Simulation summary

Fr2Rb2CuO2 in C2/m by r2SCAN+rVV10 -> luminous transmittance of a 10 nm thick film 91 %, width of the energy range where the principal components of Re ε differ in sign 0.58 eV, interband ε2 averaged over 800–2500 nm 2.9
monoclinic V2KTeO8 in C2/m by r2SCAN -> luminous transmittance of a 10 nm thick film 94 %, width of the energy range where the principal components of Re ε differ in sign 0.69 eV, interband ε2 averaged over 800–2500 nm 1.1
orthorhombic LaCa3B24 in Cmmm by r2SCAN -> luminous transmittance of a 10 nm thick film 71 %, width of the energy range where the principal components of Re ε differ in sign 0.00 eV, interband ε2 averaged over 800–2500 nm 1.4